Formula & Theory & Peak figure of merit with electrons at 600 K for the lattice scaled from 300 K \\
\hline
I-Cu$_2$WSe$_4$ & derived from AMSET without the carriers' screening of phonons (r²SCAN's bands fitted to HSE06's, with spin-orbit coupling), and from the phonons' Boltzmann equation (r²SCAN+rVV10) & 0.342 \\